Calculated properties

RhLa in Cmcm | DFT-r2SCAN | E_form -0.77 eV atom⁻¹; vs measured: formation enthalpy = -113 kJ/mol (298 K, high temperature calorimetry)
Lu2Fe3Ru in P63/mmc | DFT-r2SCAN | E_form -0.18 eV atom⁻¹
LiPt₄Sc₅ in P4/mmm | DFT-PBEsol | E_form -0.95 eV atom⁻¹
SnAu₂In₂ in P3̄m1 | DFT-PBEsol | E_form -0.15 eV atom⁻¹
CuCr₂B₂ in I4̄m2 | DFT-r2SCAN | E_form -0.27 eV atom⁻¹
Cd₂Na₄Si₃O₁₀ in C2/c | DFT-r2SCAN | E_form -2.38 eV atom⁻¹
CuRbS in Cmcm | r2SCAN+rVV10 | E_form -0.85 eV atom⁻¹
NpLaO₂Cl₂ in P4mm | r2SCAN+U | E_form -3.36 eV atom⁻¹
MnNb₂Ti₃ in P2₁/m | DFT-r2SCAN | E_form -0.01 eV atom⁻¹
AlCo₂Si₂ in P3̄m1 | AM05 | E_form -0.64 eV atom⁻¹
Pd₃La₃Ge in Imm2 | DFT-r2SCAN | E_form -0.88 eV atom⁻¹
ordered KBr₀.₈Cl₀.₂ in R3̄m | r2SCAN+rVV10 | E_form -2.04 eV atom⁻¹
HfPbGe₂O₇ in C2 | DFT-r2SCAN | E_form -2.26 eV atom⁻¹
Sr₂NaTeO₆ in P2₁/c | DFT-r2SCAN | E_form -2.12 eV atom⁻¹
PtNiCu2 in I4/mmm | r2SCAN+rVV10 | E_form -0.06 eV atom⁻¹
KSeS₇ in Cm | HSE06+D3(BJ) | E_form -0.19 eV atom⁻¹